{"compound": "Ga₂S₃", "space_group": "R3̄c, #167", "method": "HSE06 hybrid DFT", "cell volume V (hexagonal axes) [Å³]": 542.8, "number of atoms in the cell": 30, "volume per atom [Å³]": 18.09}
{"compound": "ReTiGe", "space_group": "P6̄2m, #189", "method": "r2SCAN meta-GGA", "cell volume V (9 atoms) [Å³]": 134.8, "volume per atom [Å³]": 14.98}
{"compound": "ordered In₀.₅Ga₀.₂₅Al₀.₂₅As", "space_group": "I4̄, #82", "method": "DFT (PBEsol)", "cell volume V [Å³]": 405.6, "number of atoms in the cell": 16}
{"compound": "SnCdRb₂Te₄", "space_group": "I4̄2m, #121", "method": "DFT (PBEsol)", "cell volume V (16 atoms) [Å³]": 563.0}
{"compound": "BaSrTh2O6", "space_group": "R32", "method": "r2SCAN meta-GGA", "cell volume V (hexagonal axes, 30 atoms) [Å³]": 536.4}
{"compound": "chalcopyrite SnCdAs₂", "method": "PET-OMat-S (machine-learned potential)", "cell volume V [Å³]": 473.7, "number of formula units Z": 4}
{"compound": "CaSr₃Ba₃", "space_group": "P6₃/m, #176", "method": "r2SCAN meta-GGA", "cell volume V (14 atoms) [Å³]": 814.9}
{"compound": "InHf₂C MAX phase", "method": "vdW-DF3-opt2", "cell volume V [Å³]": 139.6, "number of atoms in the cell": 8}